Simulation summary

## β-barium hexafluorozirconate
DFT (PBEsol) results
volume of the conventional unit cell (32 atoms): 473.9 Å³
volume per atom: 14.81 Å³

## Rb₂MoCl₆ in Fm3̄m
DFT-LDA results
volume of the conventional unit cell: 880.3 Å³
number of formula units Z: 4
volume per atom: 24.45 Å³

## NaK₂TlBr₄ in Cmmm
LAK results
volume of the conventional unit cell (Z = 2): 540.6 Å³

## ordered CuIn₀.₂₅Ga₀.₇₅O₂ in P3̄m1
MACE-MPA-0 (machine-learned potential) results
volume of the conventional unit cell: 195.8 Å³
number of atoms in the cell: 16

## MgAuSn₂ in Cmcm
DFT-LDA results
volume of the conventional unit cell (Z = 4): 361.3 Å³
volume per atom: 22.58 Å³

## CsGaSnTe₄ in P4/n
r²SCAN+rVV10 results
volume of the conventional unit cell: 568.5 Å³
number of formula units Z: 2
volume per atom: 40.61 Å³

## β-NaFeO2-type lithium thiogallate
vdW-DF-cx results
volume of the conventional unit cell: 321.0 Å³
number of atoms in the cell: 16

## PdRhIn₂ in P4/mmm
r2SCAN meta-GGA results
volume of the conventional unit cell (4 atoms): 67.81 Å³

## CsKSnCl6 in P4/nmm
MACE-MPA-0 (machine-learned potential) results
volume of the conventional unit cell: 578.4 Å³
number of formula units Z: 2

## Mg3Zn5O8 in C2
DFT (PBE) results
volume of the conventional unit cell: 411.9 Å³
number of formula units Z: 2

## CuGaO3 in Ibca
r2SCAN meta-GGA results
volume of the conventional unit cell (Z = 16): 788.0 Å³
volume per atom: 9.850 Å³

## BaNi₂AsSb in I4mm
DFT (PBE) results
volume of the conventional unit cell: 216.4 Å³
number of atoms in the cell: 10
volume per atom: 21.64 Å³